First-principles data

r2SCAN gives the (31-1) surface of Pb2(SO4)F2 (C2/c) (ending in O (out of PbOF) over PbF (out of PbOF) and S) a directionally averaged tensile surface stress of 0.2 N/m.

r2SCAN gives orthorhombic Au1 In1 Nb4 (Cmmm, no. 65) a SC gap of 0.10 meV, a London penetration depth λL of 47 nm, a coherence length in the superconducting state of 780 nm, a γ (with electron-phonon mass enhancement) of 12 mJ/(K² mol of formula units), a total DOS at the Fermi level (both spins) of 0.56 per eV per atom and a plasma frequency of 5.1 eV.